{"compound": "L21 Fe2TaAl", "method": "r²SCAN", "isochoric heat capacity CV at T = 50 K [J/(mol K)]": 9.6, "isochoric heat capacity CV at T = 100 K [J/(mol K)]": 38.8, "isochoric heat capacity CV at T = 200 K [J/(mol K)]": 74.8, "isochoric heat capacity CV at T = 298 K [J/(mol K)]": 87.2, "isochoric heat capacity CV at T = 600 K [J/(mol K)]": 96.4, "isochoric heat capacity CV at T = 1000 K [J/(mol K)]": 98.4}
{"compound": "Co3Cu(1 1 0) slab", "space_group": "P4/mmm, #123", "system": "film thickness 3.5 Å", "method": "PBEsol+DMFT", "Sommerfeld coefficient γ [mJ/(mol K²)]": 138.60}
{"compound": "MnFe5", "space_group": "P63mc", "method": "r2SCAN, harmonic, at constant volume", "isochoric heat capacity at 298 K from r2SCAN harmonic lattice dynamics [J/(mol K)]": 136.8}
{"compound": "Pd12Au3Sb", "space_group": "P4/mmm", "method": "r²SCAN", "energy above the convex hull [meV per atom]": 17, "cohesive energy Ec [eV/atom]": 4.02, "electronic DOS g(EF) [per eV per atom]": 0.98, "band value of the electronic specific heat coefficient [mJ/(mol K²)]": 37.0, "volumetric mass density [g/cm^3]": 13.16, "ΔEf with SOC [eV/atom]": -0.152}
{"compound": "Na6Mg(SO4)4", "space_group": "P21/c", "method": "r²SCAN", "lattice vibrational entropy at 50 K [J/(mol K)]": 43, "lattice vibrational entropy at 100 K [J/(mol K)]": 159, "lattice vibrational entropy at 200 K [J/(mol K)]": 373, "lattice vibrational entropy at 298 K [J/(mol K)]": 540, "lattice vibrational entropy at 600 K [J/(mol K)]": 910, "lattice vibrational entropy at 1000 K [J/(mol K)]": 1223}
{"compound": "Ba2AgIrO6", "space_group": "Fm-3m, #225", "method": "r²SCAN", "energy above the convex hull [meV per atom]": 40, "cohesive energy Ec [eV/atom]": 4.77, "electronic DOS g(EF) [per eV per atom]": 0.56, "band value of the electronic specific heat coefficient [mJ/(mol K²)]": 13.2, "volumetric mass density [g/cm^3]": 7.73, "ΔEf with SOC [eV/atom]": -1.666}
{"compound": "Ca2NiIrN2", "space_group": "Pmmm", "method": "r²SCAN", "energy above the convex hull [meV per atom]": 28, "cohesive energy Ec [eV/atom]": 5.01, "electronic DOS g(EF) [per eV per atom]": 0.38, "band value of the electronic specific heat coefficient [mJ/(mol K²)]": 5.40, "volumetric mass density [g/cm^3]": 6.37, "ΔEf with SOC [eV/atom]": -0.746}
{"compound": "Zr2CoNi6", "space_group": "C2/m, #12", "method": "r²SCAN", "energy above the convex hull [meV per atom]": 35, "cohesive energy Ec [eV/atom]": 5.25, "electronic DOS g(EF) [per eV per atom]": 0.82, "band value of the electronic specific heat coefficient [mJ/(mol K²)]": 17.37, "volumetric mass density [g/cm^3]": 8.62}